With r2SCAN meta-GGA, we obtain for Fe2NiB2 (P4/mbm) a reflectance (450 nm) of 53 %, a reflectance (550 nm) of 52 %, a reflectance (633 nm) of 53 % and a reflectance (650 nm) of 54 %. Calculations on RhPd2Zn3 (P4/mmm) with r2SCAN meta-GGA yield a reflectance (450 nm) of 48 %, a reflectance (550 nm) of 58 %, a reflectance (633 nm) of 58 % and a reflectance (650 nm) of 59 %. With r2SCAN meta-GGA, we obtain for SrHfRh (P4/nmm) a reflectance (450 nm) of 45 %, a reflectance (550 nm) of 45 %, a reflectance (633 nm) of 51 % and a reflectance (650 nm) of 51 %. With r2SCAN meta-GGA, we obtain for ScNiGa2 (Cmcm) a reflectance (450 nm) of 45 %, a reflectance (550 nm) of 51 %, a reflectance (633 nm) of 55 % and a reflectance (650 nm) of 57 %. With r2SCAN meta-GGA, we obtain for LaCoRuGe2 (I-4m2) a reflectance (450 nm) of 42 %, a reflectance (550 nm) of 47 %, a reflectance (633 nm) of 45 % and a reflectance (650 nm) of 46 %. With r2SCAN meta-GGA, we obtain for ZnGa4Al (C2/c) a reflectance (450 nm) of 88 %, a reflectance (550 nm) of 88 %, a reflectance (633 nm) of 88 % and a reflectance (650 nm) of 88 %. With r2SCAN+rVV10, we obtain for Ba2AuBi5 (I4mm) a reflectance (450 nm) of 54 %, a reflectance (550 nm) of 58 %, a reflectance (633 nm) of 63 % and a reflectance (650 nm) of 64 %. With r2SCAN meta-GGA, we obtain for Mn2FeCo2IrAl2 (P-4m2) a reflectance (450 nm) of 49 %, a reflectance (550 nm) of 49 %, a reflectance (633 nm) of 52 % and a reflectance (650 nm) of 52 %. With r2SCAN meta-GGA, we obtain for MgZrTi2C (P4/mmm) a reflectance (450 nm) of 50 %, a reflectance (550 nm) of 47 %, a reflectance (633 nm) of 52 % and a reflectance (650 nm) of 52 %. Calculations on La4Pt2Ag5 (P2/m) with r2SCAN meta-GGA yield a reflectance (450 nm) of 41 %, a reflectance (550 nm) of 47 %, a reflectance (633 nm) of 56 % and a reflectance (650 nm) of 57 %. With r2SCAN meta-GGA, we obtain for SrAuAs2 (Cmcm) a reflectance (450 nm) of 36 %, a reflectance (550 nm) of 41 %, a reflectance (633 nm) of 50 % and a reflectance (650 nm) of 52 %. Calculations on DyCuSi (P63/mmc) with r2SCAN meta-GGA yield a reflectance (450 nm) of 30 %, a reflectance (550 nm) of 49 %, a reflectance (633 nm) of 62 % and a reflectance (650 nm) of 62 %. Calculations on MoCr2Rh5 (I4/mmm) with r2SCAN meta-GGA yield a reflectance (450 nm) of 67 %, a reflectance (550 nm) of 71 %, a reflectance (633 nm) of 72 % and a reflectance (650 nm) of 72 %. Calculations on RhPd2Pt (P6_3/mmc) with r2SCAN meta-GGA yield a reflectance (450 nm) of 70 %, a reflectance (550 nm) of 73 %, a reflectance (633 nm) of 77 % and a reflectance (650 nm) of 77 %. With r2SCAN meta-GGA, we obtain for Y2MgAu4Al3 (P-4m2) a reflectance (450 nm) of 42 %, a reflectance (550 nm) of 59 %, a reflectance (633 nm) of 64 % and a reflectance (650 nm) of 66 %. With r2SCAN meta-GGA, we obtain for Sc4AuAl3 (P4/mmm) a reflectance (450 nm) of 51 %, a reflectance (550 nm) of 55 %, a reflectance (633 nm) of 57 % and a reflectance (650 nm) of 58 %. Calculations on BaLa2Ag2Sn2 (R-3m) with r2SCAN meta-GGA yield a reflectance (450 nm) of 57 %, a reflectance (550 nm) of 56 %, a reflectance (633 nm) of 55 % and a reflectance (650 nm) of 55 %. Calculations on Y2Pt4Zn3Al (P-4m2) with r2SCAN meta-GGA yield a reflectance (450 nm) of 43 %, a reflectance (550 nm) of 60 %, a reflectance (633 nm) of 66 % and a reflectance (650 nm) of 67 %. With r2SCAN+rVV10, we obtain for Bi2SbTe3 (P-3m1) a reflectance (450 nm) of 75 %, a reflectance (550 nm) of 71 %, a reflectance (633 nm) of 71 % and a reflectance (650 nm) of 70 %. With r2SCAN meta-GGA, we obtain for Y3Ni2Si2 (Immm) a reflectance (450 nm) of 38 %, a reflectance (550 nm) of 51 %, a reflectance (633 nm) of 54 % and a reflectance (650 nm) of 55 %. With r2SCAN meta-GGA, we obtain for CaMg4Cu (Pmma) a reflectance (450 nm) of 80 %, a reflectance (550 nm) of 80 %, a reflectance (633 nm) of 79 % and a reflectance (650 nm) of 78 %. Calculations on WIr2 (Cmcm) with r2SCAN meta-GGA yield a reflectance (450 nm) of 62 %, a reflectance (550 nm) of 60 %, a reflectance (633 nm) of 61 % and a reflectance (650 nm) of 62 %. Calculations on Ba2Cu3Au (Fmmm) with r2SCAN meta-GGA yield a reflectance (450 nm) of 48 %, a reflectance (550 nm) of 46 %, a reflectance (633 nm) of 51 % and a reflectance (650 nm) of 52 %. With r2SCAN meta-GGA, we obtain for VFeZn2 (I4/mmm) a reflectance (450 nm) of 49 %, a reflectance (550 nm) of 52 %, a reflectance (633 nm) of 51 % and a reflectance (650 nm) of 51 %. Calculations on IrAuB (Fddd) with r2SCAN meta-GGA yield a reflectance (450 nm) of 48 %, a reflectance (550 nm) of 49 %, a reflectance (633 nm) of 53 % and a reflectance (650 nm) of 52 %. With r2SCAN meta-GGA, we obtain for CaRu2Ga2B (P4/mmm) a reflectance (450 nm) of 40 %, a reflectance (550 nm) of 41 %, a reflectance (633 nm) of 40 % and a reflectance (650 nm) of 40 %. Calculations on Cu5Au (Cmmm) with r2SCAN meta-GGA yield a reflectance (450 nm) of 55 %, a reflectance (550 nm) of 65 %, a reflectance (633 nm) of 70 % and a reflectance (650 nm) of 71 %. Calculations on Gd2MgTl (Fm-3m) with r2SCAN meta-GGA yield a reflectance (450 nm) of 52 %, a reflectance (550 nm) of 55 %, a reflectance (633 nm) of 55 % and a reflectance (650 nm) of 54 %. With r2SCAN+rVV10, we obtain for PbSe2 (I4/mcm) a reflectance (450 nm) of 41 %, a reflectance (550 nm) of 39 %, a reflectance (633 nm) of 38 % and a reflectance (650 nm) of 38 %. Calculations on Nb3Rh3Pt2 (Pmmm) with r2SCAN meta-GGA yield a reflectance (450 nm) of 62 %, a reflectance (550 nm) of 65 %, a reflectance (633 nm) of 65 % and a reflectance (650 nm) of 66 %. With r2SCAN meta-GGA, we obtain for V6FeRu (Cmmm) a reflectance (450 nm) of 56 %, a reflectance (550 nm) of 62 %, a reflectance (633 nm) of 64 % and a reflectance (650 nm) of 65 %. With r2SCAN meta-GGA, we obtain for Sc2RuB6 (Pbam) a reflectance (450 nm) of 49 %, a reflectance (550 nm) of 47 %, a reflectance (633 nm) of 50 % and a reflectance (650 nm) of 50 %.